First-principles data

Within r2SCAN+rVV10, La₄ZnSe₃ (I4/mmm) is found to have a colour parameter L* of 67, an a* coordinate in CIELAB color space of 3, a b* (CIELAB color) of 24 and a CIELAB chroma C* of 24.

Valence-band holes in ZrSe₅ (Cmcm) was studied in r2SCAN with spin–orbit coupling (remark: The undoped crystal's own electrons and holes change the coefficient by 10 μV/K or more up to 10¹⁸ per cm³ at 300 K, up to 10¹⁹ at 600 K and up to 10²⁰ at 900 K, and the second set's often at heavier doping and lower temperature too. Those values, of which some even have their sign reversed, hang on the gap, and on giving electrons and holes the same relaxation time. r2SCAN usually makes a gap too narrow. HSE06 gives these bands a gap of 0.19 eV), where its (PF/τ)_max (300 K) equals 13 ×10¹⁰ W/(m K² s), its (PF/τ)_max (600 K) equals 25 ×10¹⁰ W/(m K² s) and its (PF/τ)_max (900 K) equals 43 ×10¹⁰ W/(m K² s).

ML h-BN/Ru(11-20) was studied in r2SCAN+rVV10 with HSE06 band edges, where its n-type SBH equals 2.245 eV and its p-type SBH equals 3.376 eV.

Within DFT (r2SCAN), alpha-Cu2P2O7 (C2/c) is found to have a mean force-constant self-term for Cu of 205 N/m, a mean force-constant self-term for P of 981 N/m and a mean force-constant self-term for O of 367 N/m.